## tetragonal Nb5Si3 in I4/mcm
rev-vdW-DF2 results
formation energy per atom: -0.7 eV per atom
observed: formation enthalpy -108 kcal/mol (298 K)